First-principles data

[rVV10] AlB2-type ZrB2: unit cell volume (3 atoms) = 31.17 Å³, volume per atom = 10.39 Å³
[PBE+D3] Nowotny–Juza LiZnP: unit cell volume (12 atoms) = 179.4 Å³
[SevenNet-l3i5 (machine-learned potential)] Pd3Pt5Ag (space group Imm2): unit cell volume (18 atoms) = 285.0 Å³
[DFT-PBEsol] KInTe (space group Cmcm): unit cell volume (Z = 4) = 426.7 Å³
[DFT-PBE] Y4Hf3O12 (space group P-1): unit cell volume = 254.4 Å³, number of atoms in the cell = 19
[DFT-r2SCAN] NbAgIn (space group Cmcm): unit cell volume (Z = 4) = 226.3 Å³
[PET-OMAD-S+D3(BJ) (machine-learned potential)] SrCaTi2O6 (space group I-42m): unit cell volume = 223.0 Å³, number of formula units Z = 2
[DFT-PBEsol] LaCuZn2Si (space group Imm2): unit cell volume = 177.2 Å³, number of formula units Z = 2
[r²SCAN+SOC] MgCd2Be2Te5 (space group I-4m2): unit cell volume = 590.9 Å³, number of atoms in the cell = 20
[HISS] ZrInAl2 (space group I-4m2): unit cell volume (8 atoms) = 150.7 Å³
[DFT-HSE06] TaZn6Al (space group P4/mmm): unit cell volume (8 atoms) = 121.3 Å³, volume per atom = 15.16 Å³
[DFT-PBEsol] PdAu (space group Pmma): unit cell volume = 63.09 Å³, number of formula units Z = 2
[r²SCAN+rVV10] Y3ScO6 (space group R-3): unit cell volume (hexagonal axes) = 840.0 Å³, number of formula units Z = 6, volume per atom = 14.00 Å³
[HSEsol] orthorhombic Ru2Si3: unit cell volume = 532.0 Å³, number of atoms in the cell = 40
[DFT-PBE] InCu3O2 (space group P2): unit cell volume = 193.9 Å³, number of formula units Z = 2
[DFT-PBE] La4Si3O12 (space group R-3): unit cell volume (hexagonal axes) = 633.0 Å³, number of atoms in the cell = 57
[PET-MAD-S 1.6 (machine-learned potential)] ordered Si2.5Ge0.5N4 (space group R-3m): unit cell volume (hexagonal axes, 42 atoms) = 357.0 Å³
[DFT-r2SCAN] Ba2CaGeTe4 (space group P2/m): unit cell volume = 292.8 Å³, number of formula units Z = 1
[vdW-DF-C09] CsH (space group Pm-3m): unit cell volume = 51.86 Å³, number of atoms in the cell = 2
[DFT-r2SCAN] Y2CoSn6 (space group Cmmm): unit cell volume = 434.5 Å³, number of atoms in the cell = 18, volume per atom = 24.14 Å³
[DFT-PBEsol] Mn2Fe3Co5 (space group P4/mmm): unit cell volume (10 atoms) = 102.1 Å³
[DFT (LDA)] ScHf5N5 (space group C2/m): unit cell volume (22 atoms) = 264.9 Å³
[DFT-PBE] ordered HfSn0.5Si0.25Ge0.25O4 (space group Pmmm): unit cell volume = 281.1 Å³, number of atoms in the cell = 24
[r²SCAN+rVV10] ScS (space group P63/mmc): unit cell volume (8 atoms) = 140.9 Å³